{"formula": "CoRh2Pt6", "sg": "Fmmm, No. 69", "xc": "r2SCAN+SOC", "magnetic anisotropy energy density [MJ/m³]": 1.22, "magnetic anisotropy energy (MAE) [meV per magnetic atom]": 1.0, "magnetocrystalline anisotropy field μ₀H_A [T]": 6.5, "hardness parameter κ": 2.64, "BH_max limit [kJ/m³]": 44, "magnetization due to electron spin [T]": 0.47}
{"formula": "Si0.75Ge0.25/Si0.875Ge0.09375Sn0.03125 on Si0.75Ge0.25(001)", "xc": "HSE06+SOC", "ΔE_c (Si0.875Ge0.09375Sn0.03125 relative to Si0.75Ge0.25) [eV]": -0.0486, "ΔE_v (Si0.75Ge0.25 relative to Si0.875Ge0.09375Sn0.03125) [eV]": 0.0340, "calculated bandgap of Si0.75Ge0.25 [eV]": 1.02, "calculated bandgap of Si0.875Ge0.09375Sn0.03125 [eV]": 1.01}
{"formula": "KSr2PuBr8", "sg": "P2/m, No. 10", "xc": "r2SCAN+U", "average QTAIM charge of K [e]": 0.85, "average QTAIM charge of Sr [e]": 1.61, "average QTAIM charge of Pu [e]": 1.98, "average QTAIM charge of Br [e]": -0.76}
{"formula": "RbSmO2(0001) on ZnO(0001)A, coincidence cell 2", "xc": "r2SCAN+rVV10 with HSE06 band edges", "remark": "4f levels left out", "ΔE_v (RbSmO2 relative to ZnO) [eV]": 1.66, "ΔE_c (RbSmO2 relative to ZnO) [eV]": 4.02}
{"formula": "ZnAl4As4S", "sg": "R3m, No. 160", "case": "fixed ZnGa4As4S cell", "xc": "DFT-PBEsol", "min. optical phonon freq. at Γ (imag. as negative) [cm^-1]": 49.26}
{"formula": "Tl2SrBr4", "sg": "C2/m, No. 12", "xc": "r2SCAN+rVV10", "mean atomic volume [Å³/atom]": 34}
{"formula": "Ta3GaB2", "sg": "P6_3/mmc, No. 194", "xc": "DFT-r2SCAN", "mean atomic volume [Å³/atom]": 14}
{"formula": "AuAg", "sg": "Pm-3m, No. 221", "xc": "WC", "remark": "doubtful", "mean magnitude of the group velocity on the Fermi surface [10⁵ m/s]": 11.33}
{"formula": "Au3Zn5", "sg": "C2/m, No. 12", "xc": "DFT-r2SCAN", "ε″ (interband, 3 eV)": 10, "ε″ (interband, 5 eV)": 3.3}
{"formula": "ZnAl2SeS3", "sg": "P1, No. 1", "case": "hole carriers", "xc": "HSE06+SOC", "(S²σ/τ)_max at T = 300 K [×10¹⁰ W/(m K² s)]": 20, "(S²σ/τ)_max at T = 600 K [×10¹⁰ W/(m K² s)]": 37, "(S²σ/τ)_max at T = 900 K [×10¹⁰ W/(m K² s)]": 44}
{"formula": "Ge3Cl2Br4", "sg": "P-3m1, No. 164", "xc": "HSE12s", "photon energy at which the absorption coefficient reaches 10 μm⁻¹ [eV]": 3.889, "power reflection coefficient at 589 nm [%]": 18.32, "index of refraction n for 589 nm light": 2.497, "k (589 nm)": 0.000, "index of refraction n for 193 nm light": 2.156, "k (193 nm)": 2.165}
{"formula": "BaCa2MnCl8", "sg": "P2/m", "xc": "r2SCAN+U+rVV10", "hole effective mass at 5° from [101] [mₑ]": 1.5, "effective hole mass parallel to b [mₑ]": 7.4, "hole effective mass at 3° from [10−1] [mₑ]": 28}
{"formula": "CoPtNi3Al5", "sg": "I4/mmm, No. 139", "xc": "DFT-r2SCAN", "ρ_calc [g/cm^3]": 7.648, "average nearest-neighbor distance ⟨d_NN⟩ [Å]": 2.494, "unit-cell edge length a [Å]": 4.102, "unit cell dimension c [Å]": 29.16}
{"formula": "CuAu-ordered GaAlN2", "case": "point defect O_N, at the defect's most favorable μ limit", "xc": "r2SCAN with HSE06 band edges", "remark": "further charges may be stable", "formation energy with the Fermi level at midgap [eV]": 0.29}
{"formula": "WMoS4", "sg": "P-6m2, No. 187", "case": "point defect S_W, at the defect's most favorable μ limit", "xc": "r2SCAN+rVV10 with HSE06 band edges", "formation energy with the Fermi level at midgap [eV]": 3.42}
{"formula": "Fe3Ga2Si3", "sg": "P-1, No. 2", "xc": "DFT-r2SCAN", "elastic stiffness constant C24 [GPa]": 19.0, "elastic stiffness constant C25 [GPa]": -0.2, "elastic stiffness constant C26 [GPa]": -15.6, "elastic stiffness constant C34 [GPa]": -4.9, "elastic stiffness constant C35 [GPa]": 0.2, "elastic stiffness constant C36 [GPa]": 8.6}